Simulation summary

crystal  symmetry  functional  result
CaLa5S8  I-4  HSE06  unit-cell volume (28 atoms) 657.6 Å³
Th4SiGe3Se4  C2/m  MACE-MPA-0 (machine-learned potential)  unit-cell volume 574.5 Å³; number of formula units Z 2
Nb6CN5  P-31m, No. 162  PBEsol  unit-cell volume (12 atoms) 126.1 Å³; volume per atom 10.51 Å³
SrAg2SiTe4  I222  SOGGA  unit-cell volume 457.6 Å³; number of formula units Z 2
B2GaAl2N5  I-4m2, No. 119  r²SCAN  unit-cell volume 173.3 Å³; number of atoms in the cell 20
TiMg2  P6/mmm  HSE06  unit-cell volume 60.14 Å³; number of formula units Z 1
orthorhombic BaTiO3  -  PBEsol  unit-cell volume (10 atoms) 128.4 Å³
NaTl  Fd-3m  PBEsol  unit-cell volume (16 atoms) 418.4 Å³
MoSb2O6  Fmm2, No. 42  r2SCANh  unit-cell volume (Z = 4) 520.2 Å³
Ta2Co  I4/mcm, No. 140  rVV10  unit-cell volume 190.6 Å³; number of formula units Z 4; volume per atom 15.88 Å³
Na3ReBr8  C222, No. 21  r2SCAN+rVV10  unit-cell volume (24 atoms) 710.2 Å³
Ti4Ru3Cu  Fmmm, No. 69  PET-OMat-S (machine-learned potential)  unit-cell volume 934.5 Å³; number of formula units Z 8
Hf2Zr2CN3  Cmmm, No. 65  PBE  unit-cell volume 194.1 Å³; number of atoms in the cell 16
Sr2TiSnO6  Fm-3m, No. 225  r2SCAN+rVV10  unit-cell volume 501.9 Å³; number of atoms in the cell 40
C14H13N5O2S  P-1, No. 2  r2SCAN+rVV10  unit-cell volume (Z = 2) 679.0 Å³
Nb3W2Mo4  P-3m1, No. 164  PBEsol  unit-cell volume 144.2 Å³; number of atoms in the cell 9